Calculated properties

We ran r²SCAN on the (11-2) monoclinic Y2LiSbO6 surface (space group P2_1/c) and found that its surface energy σ is 1.31 J/m2.
We ran r²SCAN on tetragonal In3Ti2La (space group P4/mmm) (same cell size and shape as LaSc2In3) and found that its theoretical VBM–CBM gap is 0.00 eV.
When YSbO3 (space group R3m) is calculated with GGA-PBEsol, the transverse acoustic velocity v_T in polycrystalline form is 2.206 km s⁻¹ and the Debye temperature from elastic constants is 284.5 K.
We ran r²SCAN on amorphous La0.4Si0.37Y0.17Ti0.06OxNy (N/(N+O) = 0.31) (remark: a learned potential made the glass) and found that its form. energy is -2.797 eV/atom.
We ran DFT-LDA on monoclinic Sn2Hf2Se5S3 (space group Cm) (remark: doubtful: it includes the strain energy of another functional's geometry) and found that its ΔE_f is -0.93 eV/atom.
When orthorhombic CuYCaBaTeSe3 (space group Cmc2_1) is calculated with r²SCAN+rVV10, the mean atomic volume is 27.1 Å3/atom.
We ran r²SCAN on monoclinic Ag4PdBa7 (space group Cm) and found that its resistivity × MFP, worst axis is 49.3 ×10⁻¹⁶ Ω m².
We ran r²SCAN on the (1-11) triclinic Ag3MnNO3F6 surface (space group P1) (remark: may be polar) and found that its surface energy σ is 0.34 J/m2.
When boron substituting for beryllium neighboring an oxygen vacancy defect (BBe–VO) in α-BeO is calculated with HSE (remark: B_Be–v_O(-5) can rearrange into a lower defect; B_Be–v_O(-5) is lower with its parts further apart; some electrons of B_Be–v_O(-5) may be the host's own; B_Be–v_O(-5) may not be converged; B_Be–v_O can rearrange into a lower defect; shallow levels aren't counted), the lowest stable q is -5 e.
When triclinic Hf2Na6O7 (space group P-1) is calculated with r²SCAN, the electron effective mass m* is 0.62 mₑ.
We ran r²SCAN on rhombohedral Mg3SnC4O12 (space group R32) and found that its maximum clamped-ion Pockels coefficient is 0.90 pm/V.
We ran r²SCAN+rVV10 shifted to the HSE06 gap on tetragonal Ca5SbP2 (space group I4/mcm) and found that its direct contribution to the absorption coefficient at 589 nm is 16 per μm.
When tetragonal SnIn2S (space group I-42d) is calculated with r²SCAN, the ΔE_f is -0.30 eV/atom.
We ran r²SCAN on the (101) tetragonal Cu9BaGe4 surface (space group I4/mcm) (top layer a half-occupied layer of Ba, then Cu2Ge) and found that its work function φ is 3.75 eV.
When tetragonal SrGe3 (space group I4/mmm) is calculated with r²SCAN, the bulk modulus B_0 is 50 GPa.
When CeBr2Cl6 (space group C2/c) is calculated with HSE, the theoretical smallest direct band-gap energy E_g,dir is 1.73 eV, the theoretical energy gap including spin-orbit interaction is 1.56 eV and the theoretical smallest direct gap including spin–orbit coupling (SOC) is 1.56 eV.
We ran HSE on rhombohedral AlScY2O6 (space group R-3) and found that its theoretical smallest direct gap is 6.087 eV.
When monoclinic V2Bi4O11 (space group P2_1/c) is calculated with r²SCAN, the distance to the convex hull is 6 meV per atom, the cohesion energy is 4.81 eV/atom, the ρ is 7.53 g/cm3 and the formation energy with SOC is -1.766 eV/atom.
We ran EAM (force field) on monoclinic AlPd3PtNi3 (space group C2/c) and found that its mean atomic volume is 13.6 Å3/atom.
When chalcopyrite TlCuTe2 ((001) in-plane biaxial strain of -0.5%) is calculated with r²SCAN+SOC, the electronic DOS in a window of about ±0.2 eV centered on the Fermi energy is 0.084 states/eV per atom, the strain-induced change in total energy is 0.285 meV per atom and the ⟨σ_∥⟩ (tension positive) is -0.268 GPa.
When orthorhombic CoCu2LaRa2O7 (space group Pmmm) is calculated with r²SCAN+U shifted to the HSE06 gap, the real part of the refractive index for E ∥ a at 589 nm is 3.28, the RI at 589 nm (along b) is 3.70 and the refractive index n_c at 589 nm is 2.73.
When triclinic Na4Ge2Se5 (space group P-1) is calculated with r²SCAN+rVV10, the ΔE_f is -0.95 eV/atom.
We ran sX-LDA on orthorhombic Pb4BaTe5 (space group Immm) and found that its theoretical smallest direct gap is 1.465 eV.
When F on O's site in In3GaO6 (space group R-3) (site 18f at 0.02 0.2 0.4) is calculated with HSE, the (1+/0) defect level above the top of the valence band is 2.97 eV and the (1+/0) defect level below the bottom of the conduction band is 0.02 eV.